DFT results

We ran r²SCAN on Ta3Nb2W3 (Immm) and found that its 450 nm reflectance is 53 %, its 550 nm reflectance is 54 %, its 633 nm reflectance is 57 % and its 650 nm reflectance is 57 %.

When tetragonal intermetallic LaMgPd2Al (P4/nmm) is calculated with r²SCAN, the 450 nm reflectance is 46 %, the 550 nm reflectance is 57 %, the 633 nm reflectance is 63 % and the 650 nm reflectance is 64 %.

We ran r²SCAN on tetragonal intermetallic La2PdAu3Sn4 (P-4m2) and found that its 450 nm reflectance is 51 %, its 550 nm reflectance is 54 %, its 633 nm reflectance is 56 % and its 650 nm reflectance is 56 %.

When La2Au4ZnGa3 (P-4m2) is calculated with r²SCAN, the 450 nm reflectance is 48 %, the 550 nm reflectance is 59 %, the 633 nm reflectance is 59 % and the 650 nm reflectance is 60 %.

When monoclinic intermetallic YAg2Zn2 (C2/m) is calculated with r²SCAN, the 450 nm reflectance is 54 %, the 550 nm reflectance is 53 %, the 633 nm reflectance is 56 % and the 650 nm reflectance is 56 %.

We ran r²SCAN on rhombohedral intermetallic MgZn17In (R3m) and found that its 450 nm reflectance is 84 %, its 550 nm reflectance is 83 %, its 633 nm reflectance is 82 % and its 650 nm reflectance is 82 %.

When rhombohedral gold gallium antimonide (Au2GaSb) (R3m) is calculated with r²SCAN, the 450 nm reflectance is 73 %, the 550 nm reflectance is 76 %, the 633 nm reflectance is 77 % and the 650 nm reflectance is 78 %.

We ran r²SCAN on orthorhombic intermetallic Nb2Ru3Ir3 (Pmmm) and found that its 450 nm reflectance is 68 %, its 550 nm reflectance is 60 %, its 633 nm reflectance is 59 % and its 650 nm reflectance is 59 %.

We ran r²SCAN on TaNi2B2 (I4/mmm) and found that its 450 nm reflectance is 47 %, its 550 nm reflectance is 54 %, its 633 nm reflectance is 56 % and its 650 nm reflectance is 56 %.

When La2Mg3Cu2 (C2/m) is calculated with r²SCAN, the 450 nm reflectance is 60 %, the 550 nm reflectance is 65 %, the 633 nm reflectance is 64 % and the 650 nm reflectance is 63 %.

When tetragonal calcium iridium zinc germanide (Ca2IrZn3Ge4) (P-4m2) is calculated with r²SCAN, the 450 nm reflectance is 53 %, the 550 nm reflectance is 49 %, the 633 nm reflectance is 58 % and the 650 nm reflectance is 60 %.

We ran r²SCAN on tetragonal intermetallic BaRhZnGa2 (P4/mmm) and found that its 450 nm reflectance is 52 %, its 550 nm reflectance is 46 %, its 633 nm reflectance is 46 % and its 650 nm reflectance is 45 %.